Simulation summary

## Y₅Ru₃ (C2/m, no. 12)
DFT-r2SCAN results
ρλ along the worst axis: 53.5 ×10⁻¹⁶ Ω m²